First-principles data

Within r2SCAN+SOC, orthorhombic AlY3N (Cmcm) is found to have a density of states within about 0.4 eV of the Fermi level of 0.672 states/eV per atom.
Within r2SCAN+rVV10, HfS2 on PtTeS is found to have a binding energy of 14.5 meV/Å², a spacing of 3.25 Å and an interface dipole of -0.0634 eV.
Within r²SCAN, Mg2MnAu3Sb3 (P21/c) is found to have a formation energy of -0.25 eV per atom.
orthorhombic Pu3YTe4 (Cmmm) was studied in r2SCAN+rVV10, where its mean Bader charge (Y) equals 1.71 e, its mean Bader charge (Pu) equals 1.31 e and its mean Bader charge (Te) equals -1.41 e.
hexagonal NiMgY (P-62m) was studied in r²SCAN, where its absorption of a small sphere in water (400 to 700 nm) equals 19 μm²/μm³ and its absorption of a small sphere in water (700 to 1350 nm) equals 5.6 μm²/μm³.
rhombohedral SnP2Se3S3 (R3) was studied in r2SCAN + spin-orbit coupling (remark: The undoped crystal's own electrons and holes change the coefficient by 10 μV/K or more up to 10¹⁸ per cm³ at 900 K, and the second set's often at heavier doping and lower temperature too. Those values hang on the gap, and on giving electrons and holes the same relaxation time. r2SCAN usually makes a gap too narrow. HSE06 gives these bands a gap of 1.51 eV), where its undoped conductivity over relaxation time (600 K) equals 0.00037 ×10¹⁸ per Ω m s and its undoped conductivity over relaxation time (900 K) equals 0.018 ×10¹⁸ per Ω m s.
Within HSE06, Sn on Ta's site in Ta3N5 (Cmcm) (site 8f at 0 0.13 0.56) is found to have a transition level above valence band (+3/+2) of 0.45 eV, a transition level below conduction band (+3/+2) of 1.79 eV, a transition level above valence band (+2/-1) of 0.51 eV and a transition level below conduction band (+2/-1) of 1.72 eV.
Within r2SCAN+U, NaLiWCl6 (P-31c) is found to have a distance to the next valence band of its spin of 0.00 eV.